DFT results

tetragonal PdPt₂Zn (space group P4/mmm); r2SCAN meta-GGA; D(E_F) with spin-orbit interaction: 0.67 per eV per atom
tetragonal Nb₄AlSb₂ (space group I4/mcm); r2SCAN meta-GGA; number of 4d electrons per niobium atom in filled states: 4.4; occupied Nb 4d band center relative to the Fermi level: -2.17 eV; number of 3p electrons per aluminum atom in filled states: 2.1; occupied Al 3p band center relative to the Fermi level: -3.26 eV; number of 5s electrons per antimony atom in filled states: 1.5; occupied Sb 5s band center relative to the Fermi level: -10.06 eV
trigonal BiPtGaO₆ (space group P3̄1c); r2SCAN meta-GGA; volume per atom: 11.5 Å3/atom
monoclinic PrB₃O₆ (space group C2/c), (010) facet; r2SCAN+rVV10; specific surface energy: 0.86 J/m2
BaCaPdO3 (space group C2/c); revTPSS (remark: doubtful: the gap is so narrow that the bands may be inverted); directional harmonic mean hole mass ⟨1/m_h*⟩⁻¹: 1.964 m0
monoclinic Na₂NiPuO₆ (space group P2₁/c); r2SCAN+U; depth of the other spin channel's band edge below the valence band maximum: 0.39 eV; E_CBM(opposite spin) − E_CBM: 1.30 eV
triclinic C₁₄H₂₄Ag₂F₄O₄S₄ (space group P1̄); r2SCAN+rVV10; energy above hull (E_hull): 183 meV atom⁻¹; cohesive energy per atom: 4.23 eV per atom; volumetric mass density: 2.16 g/cm3
cubic TiRuOsGe (space group F4̄3m); r2SCAN meta-GGA; energy above hull (E_hull): 0.0 meV atom⁻¹; cohesive energy per atom: 6.35 eV per atom; volumetric mass density: 12.27 g/cm3; DFT+SOC formation energy: -0.585 eV per atom